ErTmO₂(CN₂) (#156) by r²SCAN shifted to the HSE06 gap (remark: 4f levels left out) -> optical absorption edge at 1 μm⁻¹ (direct transitions only) 6.13 eV, calculated E_onset − Eg 0.87 eV, optical absorption edge at 10 μm⁻¹ (direct transitions only) 6.49 eV, α_dir(589 nm) 0.00 per μm, η_max of an ideal 0.5 μm thick solar cell (direct transitions only) 0.0 %
Sc₃AlN (#221), neutral vacant Sc site, Sc-rich by r²SCAN -> unrelaxed defect formation energy 2.98 eV, change in net magnetisation 0.0 Bohr magnetons
Ga₆AlAsSb₆ (#44), [100] axis strained uniaxially by +0.5% by GGA-PBEsol -> volume per atom 28 Å³ per atom
Sr4Ga(CN2)N3 (P21/c) by r²SCAN -> hole effective mass along c 0.75 m_e, hole effective mass along b 0.79 m_e
L21 YAg₂In by r²SCAN -> unscreened plasma energy of the conduction electrons 4.88 eV, position of the lowest plasmon resonance 11.59 eV, LSPR quality factor −ε′/ε″ (λ = 633 nm) 0.02, solar-weighted absorptance of an optically thick sample 43 %, fraction of daylight transmitted by a 10-nm-thick film 24 %, mean interband ε″ (800–2500 nm) 19
NbRuRhSn (#119) by r²SCAN -> N(EF) including spin-orbit coupling 0.35 per eV per atom
interface between Zr₂Si and 3C-SiC(110) by r²SCAN -> γ_int 2.14 J/m²
BeCN₂ (#8) by r²SCAN+rVV10 and r²SCAN -> maximum longitudinal piezoelectric stress coefficient 0.28 C/m2, longitudinal d_max 6.8 pC/N, maximum shear piezoelectric coefficient d 7.0 pC/N, magnitude of dh 6.2 pC/N, effective g33 along the optimum direction 178 mV m/N, highest thickness coupling coefficient k_t² 3.8 %
(SrₓCa₁₋ₓ)₂SiO₄ (x = 0.625) (#14), configurationally random alloy by r²SCAN -> formation energy from the elements -3.3 eV/atom
La₄Ga₃Sn (#25) by r²SCAN -> N(EF) including spin-orbit coupling 0.61 per eV per atom
SrCdBiF (#129) by r²SCAN shifted to the HSE06 gap + SOC -> static refractive index n(0) 3.39, ε_inf 11.5, n at 589 nm 3.94, zero-frequency electronic birefringence Δn(0) 0.429, birefringence at 589 nm 0.529, optical absorption edge at 1 μm⁻¹ (direct transitions only) 0.62 eV
Na₃LiTi₂O₆ (#12) by r²SCAN -> hole eff. mass (a direction) 1.5 m_e, hole effective mass along b 1.5 m_e, out-of-plane hole effective mass (⊥ ab) 20 m_e
MgB₉N (#166), mobile holes (h⁺) by HSE06 + SOC -> S (600 K, doping 1e+18 cm⁻³) 654 μV K⁻¹, S (600 K, doping 1e+19 cm⁻³) 456 μV K⁻¹, S (600 K, doping 1e+20 cm⁻³) 266 μV K⁻¹, S (600 K, doping 1e+21 cm⁻³) 106 μV K⁻¹
BaSrMg₄N₄ (#164) by r²SCAN -> mass density 4.18 g/cm³, formation energy with respect to competing phases 41 meV/atom, cohesion energy 3.79 eV/atom
C12H24CoN18O10 (P-1) by r²SCAN+rVV10 -> volume magnetization μ0M 0.056 T
KSiN₅O₂ (#14) by GGA-PBEsol -> Debye temperature from elastic constants 294.2 K
NiPt₄Te₈ (#156) by r²SCAN+rVV10 -> net magnetic moment μ 0.0 μB/atom
Ag₂Zn₃Ga₃ (#12) by r²SCAN -> 4d-projected local density of states at the Fermi level per eV per silver atom 0.051, 3d-projected local density of states at the Fermi level per eV per zinc atom 0.007, 4s-projected local density of states at the Fermi level per eV per gallium atom 0.082, 4p-projected local density of states at the Fermi level per eV per gallium atom 0.30
Ba3BiN (P63/mmc) by HSE -> calculated smallest direct gap 1.41 eV
Pt₅Tl (#65) by BLYP -> formation energy from the elements 0.1 eV/atom
RuPSe (P21/c) by r²SCAN -> average on-site IFC (Ru) 316 N/m, average on-site IFC (P) 201 N/m, average on-site IFC (Se) 236 N/m
La₂NiGaO₆ (#14) by r²SCAN+U -> average spin moment ms per Ni site including the moments it induces 1 Bohr magnetons
NbAsS (#71) by optB88-vdW -> frequency of the lowest Γ-point optical mode (negative values denote imaginary frequencies) -40.97 1/cm
Cs₂Li₂SnCl₆ (#12) by r²SCAN+rVV10 -> electron effective mass 0.88 m_e
Rb2ZrTe3O12 (R-3m) by r²SCAN -> energy separation ΔE to the next valence band 0.00 eV
Ba₃La₄S₉ (#146) by TASK -> electron effective mass 1.27 m_e
Mg14InSn (P4/mmm), neutral Mg interstitial, 32-atom cell by mBEEF -> density of states N(E) averaged over approximately EF ± 0.4 eV 0.392 states/eV per atom
MgZr6O12 (R-3) by r²SCAN -> Mg–O nearest-neighbor distance 2.08 angstrom, Zr–O nearest-neighbor distance 2.08 angstrom
Cd2OTe (I-42d), (101) surface by r²SCAN+rVV10 -> E_surf 0.6 J/m²
ScTaP₂ (#160) by r²SCAN -> zz component of the Sc electric-field-gradient tensor in its principal axis system -0.38 ×10²¹ V/m², η of the EFG at Sc 0.00, magnitude of CQ(Sc) 2.01 MHz, Sc NQR frequency ν_NQR (highest line) 0.431 MHz, zz component of the Ta electric-field-gradient tensor in its principal axis system -13.1 ×10²¹ V/m², η of the EFG at Ta 0.00
hexagonal GST-225 by GW (G0W0@HSE06) -> calculated band-gap energy 0.6 eV; vs experimental value: optical gap 0.5 eV (hexagonal)
Rb2PbTe2 (Ibam) by HSE -> calculated band-gap energy 1.9 eV